First-principles data

B2 CoFe (space group Pm-3m) was studied in DFT (r2SCAN), where its unit cell volume (2 atoms) equals 22.86 Å³ and its volume per atom equals 11.43 Å³.
Within DFT-PBEsol, Ga3InPSbAs2 (space group Pmm2) is found to have a unit cell volume (8 atoms) of 197.5 Å³.
Within MACE-MPA-0 (machine-learned potential), LuLiCs2Cl6 (space group R-3m) is found to have a unit cell volume (hexagonal axes, 60 atoms) of 1816 Å³.
Ru4NdP12 (space group Im-3) was studied in DFT (r2SCAN), where its unit cell volume (34 atoms) equals 526.0 Å³ and its volume per atom equals 15.47 Å³.
α-quartz-type gallium(III) arsenate (space group P3_121) was studied in BEEF-vdW, where its unit cell volume equals 264.8 Å³ and its number of formula units Z equals 3.
Within DFT-PBEsol, Zr3Ge3N8 (space group R-3m) is found to have a unit cell volume (hexagonal axes, Z = 3) of 496.0 Å³.
Within PBE+U+D3(BJ), NaCu3OS (space group R3m) is found to have a unit cell volume (hexagonal axes) of 324.9 Å³, a number of atoms in the cell of 18 and a volume per atom of 18.05 Å³.
Within hybrid DFT (HSE06), Al2Ni (space group Immm) is found to have a unit cell volume of 85.83 Å³, a number of atoms in the cell of 6 and a volume per atom of 14.30 Å³.